Simulation summary

According to r2SCAN meta-GGA, orthorhombic GaSc4SiO in No. 63 has an energy above the ground-state hull of 80 meV/atom, a cohesive energy per atom of 5.16 eV atom⁻¹, a D(E_F) of 0.58 per eV per atom, an unrenormalised electronic heat capacity coefficient of 9.52 mJ/(mol K²) and a mass per unit volume of 3.84 g/cm^3.
At the r²SCAN, quasi-harmonic to first order, at constant pressure, with the electrons' part, if any level, tetragonal Y-Co-Ga compound Y4Co3Ga16 in No. 123 shows a constant-pressure heat capacity C_p at 300 K computed with the r2SCAN functional of 557 J/(mol K).